{"formula": "Rh2CuAl8", "sg": "C2/m", "case": "neutral antisite Cu on the Rh sublattice (CuRh), 33-atom cell, from the pure elements", "xc": "DFT-PBEsol", "formation enthalpy [eV]": 1.90}
{"formula": "BiTa7O19", "sg": "P-6c2", "case": "O vacancy, site 4h at 1/3 2/3 0.17", "xc": "r2SCAN with HSE06 band edges", "remark": "further charges may be stable", "300 K emission peak width (FWHM) for capture of a VBM hole by the +1 charge state [eV]": 0.68}
{"formula": "Ca2Si3", "sg": "Immm", "xc": "MACE-MPA-0 (machine-learned potential)", "bulk elastic modulus [GPa]": 63}
{"formula": "ordered Si0.5Ge0.5", "sg": "P1", "case": "Bi incorporated on the Si sublattice (BiSi) (site 6 of 7), 1 in 14", "xc": "DFT-r2SCAN", "remark": "doubtful", "energy of substitution [eV]": 1.61}
{"formula": "O66.67Sn33.33 glass", "case": "Cl interstitial (Cl_i), mean over sites", "xc": "DFT-HSE06", "remark": "this method missed its lab check; a learned potential made the glass", "vertical trap depth below the conduction band edge for q = 0 → +1 [eV]": 2.38}
{"formula": "MgAg2Ge", "sg": "P4/mmm", "xc": "DFT-HSE06", "calculated bandgap [eV]": 0.00}
{"formula": "SrZn2", "sg": "Imma", "case": "(110) surface, ending in half a plane of Sr over Zn", "xc": "DFT-r2SCAN", "mean in-plane tensile surface stress [N/m]": 0.2}
{"formula": "SrCeP2", "sg": "R-3m", "xc": "r2SCAN+rVV10", "avg. Bader vol. (Sr) [Å³]": 19.4, "avg. Bader vol. (Ce) [Å³]": 20.0, "avg. Bader vol. (P) [Å³]": 33.2}
{"formula": "Pt3Bi2Se2", "sg": "C2/m", "xc": "phonons alone in r2SCAN, at 300 K", "r2SCAN electron mean free path at room temperature [nm]": 4.1}
{"formula": "MnIn2GaO6", "sg": "P1", "xc": "r2SCAN+U", "magnitude of e²qQ/h at the Ga site [MHz]": 26.1, "highest Ga NQR frequency [MHz]": 13.2}
{"formula": "V4W5Mo2", "sg": "C2/m", "xc": "DFT-r2SCAN", "ΔEf [eV per atom]": -0.10}
{"formula": "Ag2Bi2SeS3", "sg": "Imm2", "xc": "r2SCAN shifted to the HSE06 gap", "calculated absorption edge offset above Eg [eV]": 0.09, "direct absorption onset at α = 10 μm⁻¹ [eV]": 0.80, "linear absorption coefficient (direct transitions, 589 nm) [per μm]": 42, "ideal solar cell efficiency η (thickness L = 0.5 μm, direct absorption) [%]": 17.5}
{"formula": "tantalum disilicide", "sg": "I4/mmm", "xc": "PBEsol + spin-orbit coupling", "plasma frequency along the a axis [eV]": 6.0, "c-axis plasma frequency [eV]": 4.8, "observed": "TaSi2 (P6222): plasma energy 2.6 eV (optical)"}
{"formula": "Ba2MoWO8", "sg": "P2/c", "case": "2 + 2 superlattice", "xc": "DFT-r2SCAN", "average electron effective mass [m0]": 2.46}
{"formula": "LuTeI", "sg": "P3m1", "xc": "DFT-HSE06", "calculated Eg^dir [eV]": 3.29, "calculated Eg^SOC [eV]": 2.23, "calculated spin-orbit-corrected direct band-gap energy [eV]": 3.11}
{"formula": "(In2O3)0.354(Ga2O3)0.22(GeO2)0.425 glass", "xc": "r2SCAN+rVV10", "remark": "a learned potential made the glass", "mass density [g/cm³]": 5.761, "modulus of elasticity [GPa]": 100.901, "average number of nearest neighbors per cation": 5.113, "average distance between bonded atoms [Å]": 2.005, "formation energy [eV per atom]": -1.835}
{"formula": "monoclinic yttria", "sg": "C2/m", "case": "Mg incorporated on the Y sublattice (MgY), site 4i at 0.47 0 0.19", "xc": "r2SCAN with HSE06 band edges", "(0/-1) charge transition level above the VBM [eV]": 1.02, "(0/-1) charge transition level below the CBM [eV]": 4.59}
{"formula": "TaVMn", "sg": "Imma", "xc": "DFT-r2SCAN", "remark": "metallic, and in good metals electrons carry most of the heat", "K/G": 1.89, "longitudinal sound velocity vL [km s⁻¹]": 5.38, "vt [km s⁻¹]": 3.00, "mean acoustic wave velocity [km s⁻¹]": 3.34, "θD [K]": 410, "minimum lattice thermal conductivity κ_min [W/(m·K)]": 1.1}
{"formula": "Pd7AgP2", "sg": "I4/mmm", "xc": "DFT-r2SCAN", "mean Bader charge on palladium atoms [e]": -0.04, "mean Bader charge on silver atoms [e]": 0.13, "mean Bader charge on phosphorus atoms [e]": 0.07}
{"formula": "BaZnP2O7", "sg": "P-1", "case": "Al on Zn's site", "xc": "r2SCAN with HSE06 band edges", "ZPL energy for hole capture by the 0 charge state [eV]": 5.33, "reorganisation energy λ for hole capture by a centre of charge 0 [eV]": 1.95, "mean phonon energy of the q → q + 1 hole-capture transition with q = 0 [meV]": 56, "lower bound on the Huang–Rhys factor S for hole capture in charge state 0": 34.7, "classical energy barrier for hole capture by multiphonon emission at charge 0 [eV]": 1.47, "Eem (radiative h⁺ capture, initial charge 0) [eV]": 3.38}
{"formula": "Sr2Pd2Sb", "sg": "C2/c", "xc": "r2SCAN+rVV10", "volume-specific absorption cross-section σ_abs/V of a small sphere in H₂O (400–700 nm) [μm²/μm³]": 21, "volume-specific absorption cross-section σ_abs/V of a small sphere in H₂O (700–1350 nm) [μm²/μm³]": 6.3}
{"formula": "ordered LuSe0.8S0.2", "sg": "I4/mmm", "xc": "DFT-HSE06", "volume per atom [A^3/atom]": 21.8}
{"formula": "TiPd3Al", "sg": "Cmcm", "xc": "DFT-r2SCAN", "Ti-3d N(EF) per eV per Ti atom": 1.20, "Pd-4d N(EF) per eV per Pd atom": 0.22, "Al-3p N(EF) per eV per Al atom": 0.39}
{"formula": "LuOI", "sg": "P4/nmm", "xc": "r2SCAN and r2SCAN+rVV10", "low-frequency dielectric constant": 13.2}
{"formula": "LaRh2GaSi", "sg": "P4/nmm", "xc": "DFT-r2SCAN", "stiffness matrix element C11 [GPa]": 179, "stiffness matrix element C12 [GPa]": 126, "stiffness matrix element C13 [GPa]": 119, "stiffness matrix element C33 [GPa]": 179, "stiffness matrix element C44 [GPa]": 54.9, "stiffness matrix element C66 [GPa]": 48.7}
{"formula": "Na2BeSe2", "sg": "Ibam", "case": "at 300 K", "xc": "DFT-r2SCAN", "intragrain lattice thermal conductivity along a for a grain size of 100 nm [W/(m·K)]": 1.3, "intragrain lattice thermal conductivity along b for a grain size of 100 nm [W/(m·K)]": 1.0, "lattice thermal conductivity κL of an individual 100 nm crystallite along the c axis [W/(m·K)]": 2.1}
{"formula": "zinc-blende InP", "sg": "F-43m", "case": "C on P's site next to Sn on In's site", "xc": "DFT-r2SCAN", "binding energy Eb for C_P (q = -1) + Sn_In (q = +1) -> (C_P–Sn_In) (q = 0) (> 0 is attractive) [eV]": 0.47}
{"formula": "Sc2ZnAl3", "sg": "Pmm2", "xc": "DFT-r2SCAN", "real part of the dielectric function at 633 nm": 0.17, "ε2 at 633 nm": 19}
{"formula": "Ba2Cu2FeF12", "sg": "P-1", "xc": "r2SCAN+U", "net magnetic moment μ [Bohr magnetons per atom]": 0.00}
{"formula": "Rb2RuO4", "sg": "Pnma", "xc": "DFT-HSE06", "calculated Eg^dir [eV]": 2.69}
{"formula": "La3Ru", "sg": "Pnma", "xc": "DFT-r2SCAN", "interband imaginary permittivity ε″ at 0.5 eV": 92, "interband imaginary permittivity ε″ at 0.75 eV": 57, "interband imaginary permittivity ε″ at 1 eV": 45, "interband imaginary permittivity ε″ at 1.25 eV": 36, "interband imaginary permittivity ε″ at 1.5 eV": 28, "interband imaginary permittivity ε″ at 2 eV": 21}
{"formula": "rock salt terbium antimonide", "xc": "r2SCAN+rVV10", "G-modulus [GPa]": 42.0, "modulus of elasticity [GPa]": 104, "Poisson's ratio (μ)": 0.24, "ρ [g/cm³]": 7.88, "hydrostatic bulk modulus [GPa]": 67.0, "universal anisotropic index": 1.3}